## Au2Ba3Si4 [C2/m, monoclinic]
r2SCAN results
absorptive part of the interband relative permittivity at 0.5 eV: 30
absorptive part of the interband relative permittivity at 0.75 eV: 23
absorptive part of the interband relative permittivity at 1 eV: 14
absorptive part of the interband relative permittivity at 1.25 eV: 12
absorptive part of the interband relative permittivity at 1.5 eV: 14
absorptive part of the interband relative permittivity at 2 eV: 8.1

## Sr3Si5 [Cmcm]
r2SCAN results
absorptive part of the interband relative permittivity at 3 eV: 13
absorptive part of the interband relative permittivity at 5 eV: 8.8

## S8Sb3Te2 [C2/m, monoclinic]
r2SCAN+rVV10 results
absorptive part of the interband relative permittivity at 0.5 eV: 11
absorptive part of the interband relative permittivity at 0.75 eV: 5.7
absorptive part of the interband relative permittivity at 1 eV: 3.9
absorptive part of the interband relative permittivity at 1.25 eV: 6.6
absorptive part of the interband relative permittivity at 1.5 eV: 13
absorptive part of the interband relative permittivity at 2 eV: 11

## La2OY2 [P4/mmm, tetragonal]
r2SCAN+rVV10 results
absorptive part of the interband relative permittivity at 0.5 eV: 66
absorptive part of the interband relative permittivity at 0.75 eV: 42
absorptive part of the interband relative permittivity at 1 eV: 39
absorptive part of the interband relative permittivity at 1.25 eV: 32
absorptive part of the interband relative permittivity at 1.5 eV: 21
absorptive part of the interband relative permittivity at 2 eV: 17

## AlIr4Sc2Si3 [P-4m2, tetragonal]
r2SCAN results
absorptive part of the interband relative permittivity at 3 eV: 16
absorptive part of the interband relative permittivity at 5 eV: 7.1

## AlPt4Y [Cmmm, orthorhombic]
r2SCAN results
absorptive part of the interband relative permittivity at 0.5 eV: 96
absorptive part of the interband relative permittivity at 0.75 eV: 57
absorptive part of the interband relative permittivity at 1 eV: 41
absorptive part of the interband relative permittivity at 1.25 eV: 28
absorptive part of the interband relative permittivity at 1.5 eV: 21
absorptive part of the interband relative permittivity at 2 eV: 19

## Ti [Ibam]
r2SCAN results
absorptive part of the interband relative permittivity at 3 eV: 20
absorptive part of the interband relative permittivity at 5 eV: 7.2

## Ag4Sc [I4/mmm, tetragonal]
r2SCAN results
absorptive part of the interband relative permittivity at 3 eV: 10
absorptive part of the interband relative permittivity at 5 eV: 4.3

## Ca2In3Zn [Cm, monoclinic]
r2SCAN results
absorptive part of the interband relative permittivity at 0.5 eV: 24
absorptive part of the interband relative permittivity at 0.75 eV: 33
absorptive part of the interband relative permittivity at 1 eV: 25
absorptive part of the interband relative permittivity at 1.25 eV: 22
absorptive part of the interband relative permittivity at 1.5 eV: 25
absorptive part of the interband relative permittivity at 2 eV: 29

## Fe2V [I4/mmm, tetragonal]
r2SCAN results
absorptive part of the interband relative permittivity at 3 eV: 27
absorptive part of the interband relative permittivity at 5 eV: 7.9

## Ga16Ni3Y4 [P4/mmm, tetragonal]
r2SCAN results
absorptive part of the interband relative permittivity at 3 eV: 19
absorptive part of the interband relative permittivity at 5 eV: 8.0

## Ag8In4Ga [Pmm2]
r2SCAN results
absorptive part of the interband relative permittivity at 3 eV: 6.3
absorptive part of the interband relative permittivity at 5 eV: 2.9